Computed values

With HSE06, we obtain for a native antimony interstitial in BaSb2Se4 in P2_1/c (remark: further charges may be stable) a transition level above valence band (+3/+1) of 0.75 eV, a transition level below conduction band (+3/+1) of 0.90 eV, a transition level above valence band (+1/-1) of 1.00 eV and a transition level below conduction band (+1/-1) of 0.64 eV.

Calculations on MgTi4(PO4)6 in R-3 with r2SCAN yield a mean on site force constant (Mg) of 109 N/m, a mean on site force constant (Ti) of 410 N/m, a mean on site force constant (P) of 984 N/m and a mean on site force constant (O) of 355 N/m.

With r2SCAN+U, we obtain for La3NiAl2O9 in P-3m1 an interband ε2 (0.5 eV) of 9.2, an interband ε2 (0.75 eV) of 0.46, an interband ε2 (1 eV) of 0.69, an interband ε2 (1.25 eV) of 4.1, an interband ε2 (1.5 eV) of 3.6 and an interband ε2 (2 eV) of 1.2.

Calculations on Nb6Zn7 in R-3m with r2SCAN yield a unscreened plasma energy of free electrons of 2.40 eV, a least unscreened plasma energy over polarisations of 2.18 eV, a lowest plasmon of 17.60 eV, a plasmonic quality −ε1/ε2 at 633 nm of 0.01, a sunlight absorbed by an opaque piece of 40 % and a daylight through a 10 nm film of 20 %.

With r2SCAN, we obtain for BaAg2SnS4 in I222 (at 300 K) a cubic forces at classical thermal displacements percent of harmonic of 22, a four phonon percent of heat carrying phonons scattering of 26 and a tunnelling percent of conductivity of 19.

Calculations on KNaTiBr6 in P312 with r2SCAN+rVV10 yield an electron density of states mass of 9.4 m_e, an effective density of conduction states at 300 K of 7.3e+20 per cm³, a distance to the next conduction band of 0.00 eV, a hole mass of 10 m_e, a hole density of states mass of 17 m_e and an effective density of valence states at 300 K of 1.7e+21 per cm³.

With r2SCAN+rVV10, we obtain for C7H11NO3S in Cc a calculated least direct gap of 5.69 eV.

Calculations on AgAuZnSiS4 in I-4 (-1% biaxial strain in the (001) plane) with HSE06 yield a mean electron mass of 0.21 electron masses.

Calculations on holes in SrBr2 in Pnma with r2SCAN+SOC yield a Seebeck coefficient at 900 K (doping 1e+18 per cm³) of 793 μV/K, a Seebeck coefficient at 900 K (doping 1e+19 per cm³) of 595 μV/K, a Seebeck coefficient at 900 K (doping 1e+20 per cm³) of 397 μV/K and a Seebeck coefficient at 900 K (doping 1e+21 per cm³) of 203 μV/K.

Calculations on H2Ca2O3 in P-3m1 with r2SCAN+rVV10 yield a lattice constant a of 3.473 Å, a lattice constant c of 7.870 Å, a density of 2.629 g/cm³, a mean distance to the nearest neighbour of 1.564 Å, a shortest distance from Ca to its first shell of neighbours of 2.330 Å and a longest distance from Ca to its first shell of neighbours of 2.432 Å.

With r2SCAN+U, we obtain for Li4CaCu3F12 in Im-3 a net moment of 0.15 μB per atom.

With r2SCAN, we obtain for TiPdBi in I4/mmm an electrons per atom (filled shells, Bi 6p) of 3.4 and a band centre from the Fermi level (filled shells, Bi 6p) of -3.08 eV.